Simulation summary

Formula & Symmetry & Theory & Remark & Highest-frequency Γ mode without LO–TO splitting [cm⁻¹] \\
\hline
tetragonal SrZnPdGe$_{2}$ & I$\bar{4}$m2 & GGA-PBEsol & without LO-TO splitting & 210 \\